* K2Hg2IrO6 (C2/m): DFT (r2SCAN) hole mass (at 10° from c) 8.5 m_e, hole mass (at 10° from the normal to the bc plane) 26 m_e
* Bi2CuO3(SO4) (C2/c): DFT (r2SCAN) hole mass (at 6° from the normal to the bc plane) 25 m_e
* BaCoCm2O5 (Immm): r2SCAN+U hole mass (along a) 3.5 m_e, hole mass (along c) 8.4 m_e, hole mass (along b) 23 m_e
* InI2Br (P1): r2SCAN+rVV10 hole mass (at 7° from a) 0.66 m_e, hole mass (at 17° from the normal to the ac plane) 1.8 m_e, hole mass (normal to the ab plane) 43 m_e
* BaMg2ZnSe4 (Cmcm): r2SCAN+rVV10 hole mass (along c) 0.31 m_e, hole mass (along a) 1.8 m_e, hole mass (along b) 2.0 m_e
* CsCaIBr2 (I4/mcm): r2SCAN+rVV10 hole mass (in the ab plane) 4.5 m_e, hole mass (along c) 1.3 m_e
* NaRuCl6 (R-3m): r2SCAN+rVV10 hole mass (in the ab plane) 3.5 m_e, hole mass (along c) 3.7 m_e
* C4H8AgNO3S2 (P21/c): r2SCAN+rVV10 hole mass (along a) 1.4 m_e, hole mass (normal to the ab plane) 5.8 m_e, hole mass (along b) 16 m_e
* Cs2Sn2SeS2 (C2/m): r2SCAN+rVV10 hole mass (along b) 0.39 m_e, hole mass (along a) 0.57 m_e, hole mass (normal to the ab plane) 1.1 m_e
* C30H18O6 (P-1): r2SCAN+rVV10 hole mass (at 11° from [011]) 0.64 m_e, hole mass (at 19° from b) 2.5 m_e, hole mass (at 4° from the normal to the bc plane) 19 m_e
* RbAuH4 (C2/c): DFT (r2SCAN) hole mass (at 8° from the normal to the bc plane) 0.47 m_e, hole mass (along b) 2.3 m_e, hole mass (at 8° from c) 2.3 m_e
* Cs3TbTm2Te6 (C2/m): r2SCAN+rVV10 hole mass (along b) 0.37 m_e, hole mass (along a) 0.37 m_e, hole mass (normal to the ab plane) 2.8 m_e